ordered Ge0.25Si0.75 (Pmma, #51) by DFT-r2SCAN => volume 20.8 Å³/atom
Au3Mg4 (I4/mmm, #139), +3.6% biaxial strain in the (110) plane by PET-OMat-S (machine-learned potential) => volume 19.9 Å³/atom
IrCu4Ag (P3m1, #156) by DFT-PBEsol => volume 12.9 Å³/atom
ordered Al3Te3.5Se0.5 (Pm, #6), at 0.5 GPa by r2SCAN+D3(BJ) => volume 26.0 Å³/atom